When cubic PuIn2 [#227] is calculated with HSE06, the electron spin polarization in an energy window around EF is 50.65 % and the maximum atom-resolved spin moment is 5.512 μB. When rhombohedral Ni2Cu4Al [#160] (under biaxial strain of -2.4% in the (0001) plane) is calculated with PBEsol (remark: doubtful), the electron spin polarization in an energy window around EF is -18.34 %. We ran PBEsol on tetragonal YFe2Ge2 [#139] (under biaxial strain of +1.5% in the (001) plane) (remark: doubtful) and found that its electron spin polarization in an energy window around EF is -22.41 %.